First-principles data

PET-OMAD-S (machine-learned potential) gives Ge3N4 (I-43d) a cell volume V of 315.8 Å³ and a number of formula units Z of 4.
PBEsol gives PbHf4C2Se (P-6m2) a cell volume V of 132.1 Å³ and a number of atoms in the cell of 8.
PBE gives B2 RuTi (Pm-3m) a cell volume V (2 atoms) of 29.24 Å³.
PBE predicts that NiCo2Fe (P4/mmm) has a cell volume V (4 atoms) of 44.36 Å³.
LDA gives Ni2PCl (P4mm) a cell volume V of 59.95 Å³, a number of atoms in the cell of 4 and a volume per atom of 14.99 Å³.
vdW-DF-C09 predicts that Bi2OS2 (P4/nmm) has a cell volume V of 217.9 Å³, a number of formula units Z of 2 and a volume per atom of 21.79 Å³.
LDA predicts that Ti2MoAl (Fm-3m) has a cell volume V of 240.7 Å³ and a number of atoms in the cell of 16.
r2SCAN predicts that TlAlS2O8 (P-3m1) has a cell volume V of 173.0 Å³ and a number of atoms in the cell of 12.